First-principles data

- AlGaN2 in R-3m: r2SCAN+D3(BJ) unit cell volume (hexagonal axes) 104.6 Å³, number of formula units Z 3
- 2H-GaSb: r²SCAN unit cell volume (Z = 2) 115.3 Å³, volume per atom 28.82 Å³